[r2SCAN] wolframite-type magnesium wolframate: volumetric mass density = 6.89 g/cc, formation energy ΔEcp relative to the most competing phases = -99 meV atom⁻¹, E_coh per atom = 6.16 eV per atom [lab value: density 6.89 g/cm³]
[r2SCAN] Ca₃PbF₂ in Cmcm, #63: elastic stiffness constant C44 = 29.7 GPa, elastic stiffness constant C55 = 36.9 GPa, elastic stiffness constant C66 = 24.3 GPa
[r2SCAN] TiIn₂Sn in Pmma, #51: largest atomic magnetic moment = 0.65 μ_B, volume magnetization μ0M = 0.00 T, abs(P(EF)) = 0.00 %, energy by which FM order is favored over the best competing order = -7 meV per magnetic atom
[r2SCAN] GdCoSi in P4/nmm, #129: centroid of the Gd-projected phonon DOS = 105 cm-1, centroid of the Co-projected phonon DOS = 223 cm-1, centroid of the Si-projected phonon DOS = 315 cm-1
[r2SCAN+U+rVV10] Na₂InVCl₆ in P1, #1: zz component of the In electric-field-gradient tensor in its principal axis system = 1.74 ×10²¹ V/m², (Vxx − Vyy)/Vzz at the In site = 0.13, absolute value of the nuclear quadrupole coupling constant of indium = 32.5 MHz, highest pure quadrupole resonance frequency of indium = 5.41 MHz, zz component of the V electric-field-gradient tensor in its principal axis system = 6.96 ×10²¹ V/m², (Vxx − Vyy)/Vzz at the V site = 0.39
[r2SCAN] Hg₂SSe in R3m, #160: lowest optical-branch frequency at the BZ center (negative for an imaginary mode) = 19.12 cm-1
[r2SCAN] Mg₃Rh₄Al in P4/mmm, #123: R at λ = 450 nm = 51 %, R at λ = 550 nm = 54 %, R at λ = 633 nm = 58 %, R at λ = 650 nm = 59 %
[r2SCAN] β-sodium aluminum dioxide: highest thickness-shear piezoelectric coupling K² = 14.5 %, largest thin-film piezoelectric coefficient e31,f = 0.92 C/m2, maximum energy harvesting figure of merit = 14.1 GPa
[r2SCAN] MgRuRh₆ in P4/mmm, #123: Fermi-level density of states = 0.86 per eV per atom
[r2SCAN] Ti3TaRh2 in P4/mmm: color coordinate L* = 76, color coordinate a* = 2, CIELAB b* (+ yellow, − blue) = 2, CIELAB chroma C* = 3
[r2SCAN] Na₂CuSbS₄ in I4̄2m, #121: lowest optical-branch frequency at the BZ center (negative for an imaginary mode) = 72.90 cm-1
[PET-OMAD-S (machine-learned potential)] In2Al2PAs3 in P-4m2: atomic volume = 25 Å³ per atom
[r2SCAN] LaNiAl₃ in I4mm, #107: interband contribution to ε2 at 0.5 eV = 67, interband contribution to ε2 at 0.75 eV = 43, interband contribution to ε2 at 1 eV = 22, interband contribution to ε2 at 1.25 eV = 17, interband contribution to ε2 at 1.5 eV = 21, interband contribution to ε2 at 2 eV = 19
[r2SCAN] YTiIr₂Al in I4̄m2, #119: zz component of the Al electric-field-gradient tensor in its principal axis system = 0.36 ×10²¹ V/m², (Vxx − Vyy)/Vzz at the Al site = 0.00, absolute value of the nuclear quadrupole coupling constant of aluminum = 1.28 MHz, highest pure quadrupole resonance frequency of aluminum = 0.383 MHz
[r2SCAN+rVV10] BaSr₅Po₆ in C2/m, #12: zz component of the Ba electric-field-gradient tensor in its principal axis system = 0.191 ×10²¹ V/m², (Vxx − Vyy)/Vzz at the Ba site = 0.63, absolute value of the nuclear quadrupole coupling constant of barium = 1.09 MHz, highest pure quadrupole resonance frequency of barium = 0.581 MHz
[r2SCAN] AgCu₂In₅ in Cm, #8, under biaxial strain of -2.4% in the (001) plane (remark: doubtful): E_strain = 4.559 meV atom⁻¹
[r2SCAN+rVV10] Bi15Po2O16Cl15 in P4mm: B0 = 52 GPa
[r2SCAN] Pd₂Pt₉Ag in P4/mmm, #123: magnitude of the Pd spin magnetic moment with spin-orbit coupling = 0.00 μ_B, magnitude of the Pt spin magnetic moment with spin-orbit coupling = 0.00 μ_B, spin contribution to the total magnetic moment with SOC = 0.00 μB per formula unit
[HSE06 + SOC] Hg0.125Mg0.875Se/Hg0.25Mg0.75Se on Hg0.25Mg0.75Se(001): conduction band step from Hg₀.₁₂₅Mg₀.₈₇₅Se to Hg₀.₂₅Mg₀.₇₅Se = -0.283 eV, calculated band gap Eg of Hg₀.₂₅Mg₀.₇₅Se = 2.11 eV
[HSE06+BSE] tin(IV) hydride in C2/c, #15, at a pressure of 1 GPa: binding energy Eb of the lowest-energy direct exciton = 0.804 eV, 589 nm refractive index with excitonic contributions included = 1.998
[r2SCAN] Ni₀.₅Rh₁.₅Ge in Pnma, #62, configurationally random alloy: mixing energy = 0.6 meV atom⁻¹, interaction parameter Ω = 0.004 eV per shared site, volumetric mass density = 10.58 g/cc, V/V_Vegard − 1 = 0.9 %
[r2SCAN+U] FeMoF6 in R-3, (01-12) surface: surface energy γ = 0.7 J m-2
[r2SCAN] LaYCu₃ in Cmcm, #63: formation energy = -0.2 eV per atom
[r2SCAN+rVV10] Tl3HBr4 in Pmn21: formation energy = -0.7 eV per atom
[r2SCAN] EuNi₂As₂ in I4/mmm, #139: maximum spin moment within an atomic sphere = 6.75 μ_B
[rVV10] CuAl2-type dimanganese boride: lattice parameter a = 5.080 Å, cell parameter along the c axis = 4.156 Å [lab value: a = 5.148, c = 4.208 Å (CuAl2 type, X-ray diffraction)]
[r2SCAN shifted to the HSE06 gap + SOC] KNa3Pa4O12 in Im-3: static refractive index n(0) = 1.93, high-frequency dielectric constant = 3.71, refractive index at a wavelength of 589 nm = 1.96, Abbe's number = 37, threshold energy for direct absorption of 1 per micrometer = 5.05 eV, calculated onset–gap separation (E_onset − E_gap) = 0.63 eV
[r2SCAN] BaSr₅O₆ in C2/m, #12: centroid of the Ba-projected phonon DOS = 107 cm-1, centroid of the Sr-projected phonon DOS = 140 cm-1, centroid of the O-projected phonon DOS = 286 cm-1
[PET-OMat-S (machine-learned potential)] Ta₂Ti₃Ru₇ in P3m1, #156: shear modulus (VRH average) = 43.77 GPa, E_VRH = 123.2 GPa, maximum zone-centre vibrational frequency of the computational cell = 327.5 cm-1, VRH Poisson's ratio = 0.407, longitudinal acoustic velocity (polycrystalline average) = 5.080 km s⁻¹, transverse elastic wave velocity in the polycrystal = 2.014 km s⁻¹
[r2SCAN] Ho(SeO3)Cl in Pnma: maximum phonon wavenumber = 911 cm-1, highest zone-center longitudinal optical phonon frequency = 911 cm-1, phonon band center = 306 cm-1, Debye temp. (from avg. phonon frequency) = 588 K, maximum phonon gap width Δω_max = 98 cm-1, E_ZPE = 57.0 meV atom⁻¹
[HSE06] Mg3CrN3 in Cmcm: calculated energy gap = 1.6 eV
[r2SCAN+rVV10] Bi₂SiSe₅ in P2₁/c, #14: formation energy = -0.4 eV per atom